First-principles data

Task: estimate the DFT-PBEsol result for Mg₄SSe₂Te (C2/m).
Answer: unit cell volume (16 atoms) 334.5 Å³